- vacancy-ordered double perovskite cesium platinum iodide: PBEsol volume of the unit cell 1439 Å³, number of atoms in the cell 36
- half-Heusler NiScSb in F-43m: PBEsol volume of the unit cell 219.9 Å³, number of formula units Z 4
- W3MoO8 in P-6m2: PBE+D3(BJ) volume of the unit cell 138.7 Å³, number of formula units Z 1, volume per atom 11.56 Å³
- PtRhRu4 in C2/m: r²SCAN volume of the unit cell (Z = 2) 166.2 Å³, volume per atom 13.85 Å³
- Ce3BO3S3 in P-1: r²SCAN volume of the unit cell 371.4 Å³, number of atoms in the cell 20
- ScNa2Br4F in I4/m: r2SCAN+rVV10 volume of the unit cell (32 atoms) 885.4 Å³, volume per atom 27.67 Å³
- Sb8Te9 in R-3m: LDA volume of the unit cell (hexagonal axes, Z = 3) 1591 Å³
- CuPt in Pm-3m: MEAM (force field) volume of the unit cell (Z = 1) 25.71 Å³
- HgCdS2 in R3m: LDA volume of the unit cell (hexagonal axes) 295.0 Å³, number of formula units Z 3
- Sr3CaSb4N4 in Cm: HSE06 volume of the unit cell 555.5 Å³, number of formula units Z 2
- CaAgCl4 in I41md: r2SCAN+rVV10 volume of the unit cell (Z = 4) 629.5 Å³
- ordered YSc2.5Al0.5N4 in C222: LDA volume of the unit cell 366.1 Å³, number of atoms in the cell 32
- Al2Ga4InN7 in R3m: PBEsol volume of the unit cell (hexagonal axes) 489.8 Å³, number of atoms in the cell 42
- Cs4Na4Po3Te in I4mm: HSE06 volume of the unit cell (Z = 2) 1026 Å³, volume per atom 42.75 Å³
- BaSCl in C2/m: PET-MAD-S 1.6 (machine-learned potential) volume of the unit cell 356.6 Å³, number of formula units Z 4
- Tl2Cs2Cl3F3 in R3m: PBE volume of the unit cell (hexagonal axes) 871.6 Å³, number of atoms in the cell 30